Simulation summary

Ga₄Mn₂Sc in I4/mmm by HSE06 hybrid DFT (remark: doubtful) => K0 70 GPa
F₆InNaSi in P312 by PET-MAD-S 1.6 (machine-learned potential) => K0 29 GPa
HfNiIrAl in F-43m by r2SCAN meta-GGA => K0 202 GPa
AlLaNiZn in R3m by r2SCAN meta-GGA => K0 76 GPa
MnTeO3 in Pnma by r2SCAN+U => K0 86 GPa
Na4CdP2 in R-3m by r2SCAN meta-GGA => K0 26 GPa
Fe₁₁Ga₁₃O₃₂ in P1̄ by r2SCAN+U => K0 199 GPa
Pd₃SbSr₂ in R3̄m by r2SCAN meta-GGA => K0 79 GPa